Computed values

Calculations on SrCaRh2In4 in Amm2, #38 with r2SCAN yield an electronic density of states at the Fermi level N(EF) of 0.46 per eV per atom. With SevenNet-l3i5 (machine-learned potential), we obtain for Y4AuAsSe2 in P2/m a bulk modulus of 62 GPa. With r2SCAN+SOC, we obtain for BaSr2ZrAl2O9 in P-3m1, #164 a density of electronic states g(E) within roughly 0.4 eV on either side of the Fermi level of 0.618 states/eV per atom. With r2SCAN, we obtain for Li2MgSiO4 in P21/c (at 600 K) a frequency at which the normalised accumulated lattice thermal conductivity for 100 nm crystallites reaches 50% of 99 1/cm and a frequency at which the normalised accumulated lattice thermal conductivity for 100 nm crystallites reaches 90% of 237 1/cm. Calculations on NaHSeO4 in P21/c (at 300 K) with r2SCAN yield a κL of 1.2 W/mK, a lattice thermal conductivity κ_pure of isotopically pure material of 1.2 W/mK, a lattice thermal conductivity including grain-boundary scattering (100 nm grains) of 1.1 W/mK, a lattice thermal diffusivity of 0.56 mm²/s and a CV per unit volume of 2.15 MJ/(m³ K). With HSE06+BSE, we obtain for PtN2O2 in R-3m, #166 (at 3 GPa) a first bright exciton energy EX of 3.365 eV and a n(589 nm) with excitonic effects of 2.459. With r2SCAN, we obtain for NaMg2V3O10 in P-1, #2 a ν of the strongest IR band of 687 1/cm, an IR intensity of the most intense mode of 2957 km/mol, a ΣI_IR of 12663 km/mol and a highest longitudinal-optic (LO) polar mode frequency of 1033 1/cm. With HSE06, we obtain for Nb on Si's site in amorphous SiO2 (mean over sites) (remark: this method missed its lab check; a learned potential made the glass; HSE06 spreads holes too much in silica) a vertical CTL (+1 → 0) vs. VBM of 5.61 eV, a vertical trap depth below the conduction band edge for q = +1 → 0 of 1.88 eV, a vertical CTL (0 → +1) vs. VBM of 2.84 eV, a vertical trap depth below the conduction band edge for q = 0 → +1 of 4.65 eV, a vertical CTL (-1 → 0) vs. VBM of 4.20 eV and a vertical trap depth below the conduction band edge for q = -1 → 0 of 3.30 eV. Calculations on NiAl on GaN(000-1) with r2SCAN yield an interface energy of 0.22 J/m^2. Calculations on Zn3Sb2O8 in C2/c with r2SCAN yield a density of 5.96 g/cm^3, an energy relative to the most stable decomposition products of 11 meV/atom and a crystal binding energy relative to isolated atoms of 4.09 eV atom⁻¹. Calculations on Cd3STe2 in P3m1, #156 with r2SCAN yield a lowest q = 0 optical phonon frequency ν_opt (minus sign if imaginary) of 25.71 1/cm, an average κL at 300 K of 3.875 W/mK, a lattice thermal conductivity κ⊥ (normal to c) at 300 K of 3.894 W/mK, a c-axis lattice thermal conductivity at 300 K of 3.839 W/mK and an average κL at 300 K (isotopically pure) of 3.923 W/mK. With r2SCAN+rVV10 with HSE06 band edges, we obtain for monolayer MoSe2 on Au(100) (remark: this method failed a lab check: a barrier's change between two contacts, against spectra) an Ec − EF at the interface of 0.748 eV and an EF − Ev at the interface of 1.057 eV. With r2SCAN, we obtain for Ga2Al3PSb4 in R3m a lowest q = 0 optical phonon frequency ν_opt (minus sign if imaginary) of 39.20 1/cm. Calculations on HfTaNi2Al2 in Cmc21, #36 with r2SCAN yield a site magnetic moment (max.) of 0.46 Bohr magnetons, a saturation magnetic polarisation Js of 0.18 T, a spin polarization ratio at the Fermi energy (absolute value) of 21 % and a min(E_non-FM) − EFM of 4 meV per magnetic atom. Calculations on V_Ca[0] in CaTiNbIr2 in I-4m2, #119 (25-atom cell) with HISS yield a density of electronic states g(E) within roughly 0.4 eV on either side of the Fermi level of 0.523 states/eV per atom. With r2SCAN, we obtain for ZrTa2B6 in P6/mmm, #191 an elastic tensor component C11 of 612 GPa, an elastic tensor component C12 of 112 GPa, an elastic tensor component C13 of 183 GPa, an elastic tensor component C33 of 445 GPa and an elastic tensor component C44 of 241 GPa. Calculations on TaVGa in Imma with r2SCAN yield a bulk modulus of 178 GPa. Calculations on cotunnite-type lead bromide in Pnma, #62 with r2SCAN+rVV10 shifted to the HSE06 gap yield a refractive index in the long-wavelength limit of 2.35, an electronic part of the relative permittivity (εel) of 5.53, a n(589 nm) of 2.47, a birefringence in the long-wavelength limit of 0.045, a birefringence at 589 nm of 0.051 and a νd of 15. Measurements on it find a refractive index of 2.53 (white light). With r2SCAN, we obtain for the (10-10) surface of Sc5Ge3 in P63/mcm, #193 (Sc termination above Sc and Ge) a workfunction of 3.08 eV. Calculations on Ca2Pd in P-62m, #189 with r2SCAN yield a CIELAB lightness of 82, a CIELAB red-green coordinate a* of 0.00, a b* of 13 and a CIELAB chroma C* of 13. With HSE06+D3(BJ), we obtain for RaGa2Br6 in R3, #146 a calculated bandgap energy of 4.21 eV. With r2SCAN, we obtain for the (110) surface of KIn2ClBr2 in I4/mmm, #139 (6.4 Å film) a calculated bandgap energy of 3.23 eV. With r2SCAN+rVV10 with HSE06 band edges, we obtain for Co on B's site in h-BN in P63/mmc a zero-phonon line (ZPL) for electron capture at q = +1 of 4.00 eV, a lattice relaxation energy for electron capture by the +1 charge state of 0.41 eV, an average phonon energy for electron capture in charge state +1 of 113 meV, a lower limit on the Huang–Rhys factor for electron capture by a center of charge +1 of 3.7, a classical electron capture barrier for charge state +1 of 7.76 eV and a peak photon energy emitted if electron capture by the +1 charge state is radiative of 3.58 eV. With r2SCAN, we obtain for Ca5(BO3)3F in Cm a powder SHG coefficient of 0.82 pm/V, a largest nonlinear optical coefficient d with fundamental and second harmonic polarised in the same direction of 1.20 pm/V and a Miller's delta of 0.143 pm/V. With r2SCAN+DMFT at 600 K with a fixed double counting, paramagnetic, we obtain for VBi3 in Pnma, #62 (double counting: fixed, bands: r2scan, kelvin: 600) a calculated paramagnetic-phase band gap from dynamical mean-field theory of 0.0 eV, a DMFT mass enhancement of 1.33, a Sommerfeld coefficient γ per formula unit from DMFT of 7.5 mJ/(mol K²), a maximum single-axis long-lived local moment of the paramagnetic phase from DMFT of 0.45 Bohr magnetons and a largest equal-time local moment along one axis in DMFT of 1.96 Bohr magnetons. With PET-MAD-S 1.6 (machine-learned potential), we obtain for Mg4ZnSeTe4 in Cm, #8 an E_form of -1.04 eV atom⁻¹. Calculations on SrAu2F8 in I422 with r2SCAN (remark: without LO-TO splitting) yield a top zone-centre optical mode of 582 1/cm. With BEEF-vdW, we obtain for a (100) film of WAgCu (about 11 Å thick, with Ru for the outermost Ag) a workfunction of 4.84 eV. Calculations on Y_i in yttrium sulfide in Pnma, #62 (in the growth that favours it most) with r2SCAN with HSE06 band edges (remark: further charges may be stable) yield an E_form (EF at midgap) of 1.45 eV. With r2SCAN, we obtain for monoclinic nickel diphosphide (remark: without LO-TO splitting) a top zone-centre optical mode of 470 1/cm. Calculations on YCu2Ga2 in P4/nmm with r2SCAN yield a calculated bandgap energy of 0.00 eV. With r2SCAN+rVV10, we obtain for Tl2BaSnSe4 in I-42m, #121 an E_hull of 12 meV/atom, a crystal binding energy relative to isolated atoms of 3.62 eV atom⁻¹, a density of 6.77 g/cm^3 and a ΔEf with SOC of -0.935 eV atom⁻¹.